Simulation summary

Crystal; Space group; Case; Theory; Remark; Result
CuHg2InSe4 (20-1) surface; Cm; -; r²SCAN+rVV10; -; surface energy 0.33 J/m²
Fe5Si; P-3m1; under biaxial strain of -1% in the (0001) plane; WC; -; "density of states within about 0.2 eV of the Fermi level 0.781 states/eV per atom; spin polarisation near the Fermi level -12.15 %; largest spin moment on one atom 2.349 μB; energy relative to the unstrained cell 3.432 meV/atom; mean in-plane stress, positive in tension -4.758 GPa"
zirconium molybdate; P-3m1; V_Zr (q = 0) defect, at the Zr-rich extreme; r²SCAN+rVV10; -; "unrelaxed formation energy 20.14 eV; change of net moment 2 μB"
C8H8Br2O6; P21/c; -; r²SCAN+SOC; -; "valence spin splitting 0.00 meV; valence spin splitting coefficient α 0.00 eV Å; conduction spin splitting 0.00 meV; conduction spin splitting coefficient α 0.00 eV Å"
La6Mg2CO; Fm-3m; -; r²SCAN; -; field gradient Vzz (O) 0.00 ×10²¹ V/m²
ordered MgSe0.75S0.25 (11-23) surface; R3m; -; r²SCAN; -; surface energy 0.71 J/m²
Ag3In2GaO6; C2/m; -; CAM-B3LYP; -; calculated band gap 4.79 eV
Sr5Cr3O12F; P21; -; r²SCAN+U; -; hole mass (at 30° from the normal to the bc plane) 17 m_e
HgCd2Se2S; Cmc21; -; r²SCAN+rVV10 and r²SCAN; -; "elastic constant (C11) 75.3 GPa; elastic constant (C12) 49.1 GPa; elastic constant (C13) 43.0 GPa; elastic constant (C22) 74.6 GPa; elastic constant (C23) 43.4 GPa; elastic constant (C33) 87.0 GPa"
LiHC2O2; P-1; -; r²SCAN; -; "elastic constant (C44) 24.9 GPa; elastic constant (C55) 25.9 GPa; elastic constant (C66) 11.8 GPa; elastic constant (C14) 5.2 GPa; elastic constant (C15) 7.8 GPa; elastic constant (C16) -1.1 GPa"
Ti4NiCu; P4/mmm; -; r²SCAN; -; "density of states within about 0.4 eV of the Fermi level 0.714 states/eV per atom; shear modulus (Hill average) 61.02 GPa; Young's modulus (Hill average) 160.2 GPa; elastic constant C11 236.9 GPa; elastic constant C12 76.40 GPa; elastic constant C13 120.6 GPa"
Y5Sc4Ir4; I4/m; -; r²SCAN; -; "interband ε2 (3 eV) 16; interband ε2 (5 eV) 8.8"
Rb10Cu2Cd3Sn3Sb2; Cmcm; -; r²SCAN; -; "shear modulus 6 GPa; Young's modulus 15 GPa"
Pb(100) deposited on BeSe(110); -; -; r²SCAN+rVV10; this method failed a lab check: work of separation; work of separation 0.280 J/m²
KNaP3; Fmmm; -; r²SCAN; -; "electron mass (along c) 0.20 m_e; electron mass (along a) 0.33 m_e; electron mass (along b) 2.5 m_e"
Co5Ni4Pt; P1; -; r²SCAN; -; site moments (Pt) 0.37 μB
Rb2ZrTeS2; Cmcm; -; HSE; -; calculated band gap 1.96 eV
CuHgInTe3; I-42d; -; r²SCAN+rVV10; -; bulk modulus 49 GPa
Cu3VS3Se; R3m; -; revPBE0; -; calculated smallest direct gap 3.005 eV
Na3Sr2PaSe6; C2/m; -; r²SCAN+SOC; -; "valence spin splitting 0.00 meV; valence spin splitting coefficient α 0.00 eV Å; conduction spin splitting 0.00 meV; conduction spin splitting coefficient α 0.00 eV Å"
IrCo2NiAl4; R-3m; Zn substituting for Al (next to 6 Al, 4 Co, 3 Ir and 1 Ni), 1 in 16; r²SCAN; -; "density of states within about 0.4 eV of the Fermi level 0.292 states/eV per atom; spin polarisation near the Fermi level 22.66 %; net spin moment of the cell 6.751 μB; largest spin moment on one atom 0.902 μB"
lead tetrafluoride; I4/mmm; -; r²SCAN and r²SCAN+rVV10; -; "electronic permittivity 2.84; ionic permittivity 7.61; refractive index 1.68; birefringence 0.017; reflectance below the gap 0.065; electronic polarisability 6.40 Å³ per formula unit"
Y2Cu2B2CN; P4mm; -; r²SCAN; -; "field gradient Vzz (Cu) -1.49 ×10²¹ V/m²; field gradient's asymmetry (Cu) 0.79; quadrupole coupling size (Cu) 7.91 MHz; highest NQR line (Cu) 4.34 MHz; field gradient Vzz (C) -3.13 ×10²¹ V/m²; field gradient's asymmetry (C) 0.00"
KSrIrO3; C2/m; -; HSE; -; "sizes of the largest moments within atomic spheres (Ir) 0.91 μB; sizes of the largest moments within atomic spheres (O) 0.23 μB"
Mo2GaC(0001) deposited on Bi2In4S9(001); -; -; r²SCAN+rVV10; this method failed a lab check: work of separation; work of separation 3.01 J/m²
Ca2Pt3ZnSi4; P-4m2; -; r²SCAN; -; "quadrupole coupling size (Zn) 4.46 MHz; highest NQR line (Zn) 1.34 MHz"
In3GaTeS3; Pm; -; HSE; -; calculated smallest direct gap 2.008 eV
aluminum monosulfide; R3m; -; Boltzmann equation in r²SCAN+rVV10; -; "share of the lattice thermal conductivity that is tunnelling between modes at 300 K by the Boltzmann equation in r2SCAN 0.09 %; ratio of the best direction's lattice thermal conductivity to the worst's at 300 K by the Boltzmann equation in r2SCAN 22.09; lattice thermal conductivity in its worst direction at 300 K by the Boltzmann equation in r2SCAN 2.69 W/(m K); mean width of the phonons, as a share of their frequency, at 300 K by the Boltzmann equation in r2SCAN 0.58 %"
cadmium metavanadate; Pbcn; -; HSE; -; calculated least direct gap 3.73 eV
TbNiSb(100) covered by MgO(100); -; -; r²SCAN+rVV10 with HSE06 band edges; 4f levels left out; "valence offset (film less substrate) -3.84 eV; conduction offset (film less substrate) 2.41 eV"
Y-124 (Y-124); -; -; r²SCAN+D3; -; spin moment of Cu 0.47 μB
chalcopyrite-type LiPN2; -; electrons; HSE06+SOC; -; "highest power factor over relaxation time (300 K) 2.8 ×10¹⁰ W/(m K² s); highest power factor over relaxation time (600 K) 7.9 ×10¹⁰ W/(m K² s); highest power factor over relaxation time (900 K) 14 ×10¹⁰ W/(m K² s)"